Simulation summary

pyrite-type rhodium diselenide [Pa-3] / DFT-r2SCAN / shear modulus G: 55.4 GPa / Young's modulus E: 144 GPa / Poisson's ratio ν: 0.30 / theoretical density: 7.83 g/cm^3 / bulk modulus: 123 GPa / A^U: 0.27; vs expt.: density 8.012 g/cm³ (pyrite, powder, X-ray density)
rhombohedral Rh3Mg3Ge [R-3m] / DFT-r2SCAN / shear modulus G: 69.0 GPa / Young's modulus E: 175 GPa / Poisson's ratio ν: 0.27 / theoretical density: 6.75 g/cm^3 / bulk modulus: 125 GPa / A^U: 0.04
SrMn3Al9 [C2/m] / DFT-r2SCAN / shear modulus G: 61.9 GPa / Young's modulus E: 147 GPa / Poisson's ratio ν: 0.19 / theoretical density: 3.81 g/cm^3 / bulk modulus: 78.1 GPa / A^U: 0.17
tetragonal Al4AuAg3La2 [P-4m2] / DFT-r2SCAN / shear modulus G: 36.1 GPa / Young's modulus E: 95.0 GPa / Poisson's ratio ν: 0.32 / theoretical density: 7.10 g/cm^3 / bulk modulus: 86.7 GPa / A^U: 0.49
orthorhombic Bi4Ti3Y [Fmmm] / DFT-r2SCAN / shear modulus G: 50.7 GPa / Young's modulus E: 125 GPa / Poisson's ratio ν: 0.23 / theoretical density: 9.40 g/cm^3 / bulk modulus: 76.9 GPa / A^U: 0.06
Na2NHSO3 [Pccn] / DFT-r2SCAN / shear modulus G: 16.9 GPa / Young's modulus E: 42.1 GPa / Poisson's ratio ν: 0.24 / theoretical density: 2.39 g/cm^3 / bulk modulus: 26.8 GPa / A^U: 0.32
monoclinic LaAcO4 [Cm] / DFT-r2SCAN / shear modulus G: 49.7 GPa / Young's modulus E: 131 GPa / Poisson's ratio ν: 0.32 / theoretical density: 7.27 g/cm^3 / bulk modulus: 119 GPa / A^U: 0.30
tetragonal Pd3FeSc4 [P4/mmm] / DFT-r2SCAN / shear modulus G: 30.1 GPa / Young's modulus E: 81.9 GPa / Poisson's ratio ν: 0.36 / theoretical density: 6.59 g/cm^3 / bulk modulus: 99.2 GPa / A^U: 0.54
orthorhombic dicalcium silicide / DFT-r2SCAN / shear modulus G: 24.2 GPa / Young's modulus E: 60.1 GPa / Poisson's ratio ν: 0.24 / theoretical density: 2.18 g/cm^3 / bulk modulus: 38.2 GPa / A^U: 0.29; vs expt.: density 2.17 g/cm³ (PbCl2 type)
tetragonal In6LaSr [P4/mmm] / DFT-r2SCAN / shear modulus G: 26.6 GPa / Young's modulus E: 66.7 GPa / Poisson's ratio ν: 0.25 / theoretical density: 6.91 g/cm^3 / bulk modulus: 45.1 GPa / A^U: 0.11
orthorhombic CoTmSi2 [Cmcm] / DFT-r2SCAN / shear modulus G: 64 GPa / Young's modulus E: 167 GPa
Y2ZrPd9 [P4/mmm] / DFT-r2SCAN / shear modulus G: 69.6 GPa / Young's modulus E: 181 GPa / Poisson's ratio ν: 0.30 / theoretical density: 10.1 g/cm^3 / bulk modulus: 151 GPa / A^U: 0.20